Simulation summary

BaPdO₃ (P6₃mc) by SevenNet-0 (machine-learned potential) -> formation energy -1.43 eV per atom
Rb2Mn3S4 (Ibam) by r2SCAN+rVV10 shifted to the HSE06 gap -> refractive index at long wavelengths 2.11, electronic permittivity 4.44, refractive index at 589 nm 2.19, birefringence at long wavelengths 0.097, birefringence at 589 nm 0.120, Abbe number 17
cubic GaSb, [110]–[001] shear strain: +4.5% by BLYP -> lowest optical phonon at the zone centre (negative if imaginary) 186.7 cm⁻¹
GeAsP (P1) by r2SCAN + spin-orbit coupling -> valence spin splitting 19 meV, valence spin splitting coefficient α 0.18 eV Å, conduction spin splitting 28 meV
Ca₅ZnIn₄ (P4/mmm) by r2SCAN meta-GGA -> volume 27.5 Å³ per atom
IrPd₂Ga₈ (C2/m) by r2SCAN meta-GGA -> permittivity at 633 nm (ε1) -5.9, permittivity at 633 nm (ε2) 22
Nb₃VCr₂Co₂ (Pmm2) by r2SCAN+rVV10 -> computed band gap 0.00 eV
Ta₅Ga₃B (P6₃/mcm) by r2SCAN meta-GGA -> mean Bader charge (Ta) 0.92 e, mean Bader charge (Ga) -1.01 e, mean Bader charge (B) -1.56 e
kieserite (MgSO₄·H₂O), Cl_O, Wyck. 4e, frac. coords 0 0.88 0.25, defect's lowest-energy growth limit by r2SCAN with HSE06 band edges -> formation energy with Fermi level at valence band top (charge +1) -0.94 eV, formation energy with Fermi level at valence band top (charge -1) 7.11 eV
MgVBr₆ (R-3), (0001) biaxial strain, ε = -1.5% by r2SCAN meta-GGA -> density of states within about 0.2 eV of the Fermi level 0.512 states/eV per atom, spin polarisation near the Fermi level 99.83 %, largest spin moment on one atom 1.405 μB, energy relative to the unstrained cell 2.072 meV/atom, mean in-plane stress, positive in tension -0.863 GPa
V₃Ir₄Al₈ (Pm-3m) by r2SCAN meta-GGA -> bulk modulus 178 GPa
rutile TiO₂, interstitial Ni (Niᵢ) diffusion, q = +2, unpaired electrons: 2 by r2SCAN meta-GGA (remark: By the program's test, r2SCAN's top is a crossing of two electronic states, and not a smooth saddle; this method missed its lab check) -> migration barrier (along [0 0 1]) 0.95 eV